HgZnO2 (I-42d) by r²SCAN => principal component of the electric field gradient at the zinc site -0.32 ×10²¹ V/m², Zn-site field-gradient asymmetry parameter 0.00, absolute value of the nuclear quadrupole coupling constant of zinc 0.952 MHz, highest NQR transition frequency for Zn 0.286 MHz, principal component of the electric field gradient at the oxygen site -1.85 ×10²¹ V/m², O-site field-gradient asymmetry parameter 0.19
Ag2 In1 Mg7 (P3m1, #156) by r²SCAN => absorption cross section per particle volume (C_abs/V) for a small sphere immersed in water, 400 to 700 nm 10 μm²/μm³, absorption cross section per particle volume (C_abs/V) for a small sphere immersed in water, 700 to 1350 nm 5.3 μm²/μm³
Ru1 Ta5 (C2/m, #12), +3% axial strain in the [010] direction by PET-OMat-S (machine-learned potential) => mean atomic volume 17.6 Å^3/atom
KNa4I5 (Immm) by r²SCAN => mean atomic volume 36.0 Å^3/atom
As6 Ca3 Sc1 Zr2 (C2/m, #12) by r²SCAN => absolute value of the nuclear quadrupole coupling constant of zirconium 5.64 MHz, highest NQR transition frequency for Zr 1.69 MHz
amorphous Mg38Al31Si31 oxide by r2SCAN+rVV10 (remark: a learned potential made the glass) => harmonic specific heat at 100 K 0.263 kJ/(kg K), harmonic specific heat at 150 K 0.440 kJ/(kg K), harmonic specific heat at 200 K 0.588 kJ/(kg K), harmonic specific heat at 250 K 0.709 kJ/(kg K), harmonic specific heat at 300 K 0.804 kJ/(kg K), harmonic specific heat at 400 K 0.939 kJ/(kg K)
EuCu4P3 (P4/mmm) by r²SCAN => ε″ (interband, 0.5 eV) 29, ε″ (interband, 0.75 eV) 29, ε″ (interband, 1 eV) 14, ε″ (interband, 1.25 eV) 9.1, ε″ (interband, 1.5 eV) 8.8, ε″ (interband, 2 eV) 8.8
Ce1 P8 Sr4 Th3 (R3̄m, #166) by r2SCAN+rVV10 => hole effective mass m_h* in the (001) plane 0.64 m_0, hole effective mass along [001] 1.0 m_0
Ga1 Mg6 Sn1 (P4/mmm, #123), point defect Ga_Mg[0] (next to 4 Ga and 8 Mg), calculated in a cell of 32 atoms by HSE => average DOS within approximately ±0.4 eV of the Fermi level 0.322 states/eV per atom
Pd1 Ti2 W1 (P4/mmm, #123) by r²SCAN => absorption cross section per particle volume (C_abs/V) for a small sphere immersed in water, 400 to 700 nm 13 μm²/μm³, absorption cross section per particle volume (C_abs/V) for a small sphere immersed in water, 700 to 1350 nm 3.9 μm²/μm³
Ag1 Ru1 Y2 (P4/mmm, #123) by r²SCAN => real permittivity ε′ at 633 nm -2.4, optical dielectric constant (imaginary part, 633 nm) 15
Au2 Mg2 Sr1 (I4/mmm, #139) by r²SCAN => N(E_F) with SOC 0.47 per eV per atom